DFT results

1. trigonal Co3GeSi5 (space group P-3m1): r²SCAN, from the optical spectrum free-carrier plasma energy 5.92 eV
2. trigonal La9Co2Pb3 (space group P-3m1): r²SCAN, from the optical spectrum free-carrier plasma energy 2.41 eV